Simulation summary

Task: estimate the optPBE-vdW result for Ni substituting for Si in Fe3Si (Fm-3m) (1 in 8).
Answer: density of states within about 0.4 eV of the Fermi level 0.988 states/eV per atom, spin polarisation near the Fermi level -8.06 %, net spin moment of the cell 43.5 μB and largest spin moment on one atom 2.470 μB

Task: estimate the DFT (r2SCAN) result for orthorhombic MoCr5 (Cmmm).
Answer: density of states within about 0.4 eV of the Fermi level 0.691 states/eV per atom

Q: What does optPBE-vdW give for In substituting for Sb (In_Sb) in hexagonal Sc4CuC2Sb (P-6m2) (1 in 4)?
A: The density of states within about 0.4 eV of the Fermi level is 0.504 states/eV per atom.

Task: estimate the hybrid DFT (HSE06) result for In substituting for Mn (In_Mn) in cubic manganese aluminum (Pm-3m) (1 in 16).
Answer: density of states within about 0.4 eV of the Fermi level 0.326 states/eV per atom, spin polarisation near the Fermi level -49.36 % and largest spin moment on one atom 4.070 μB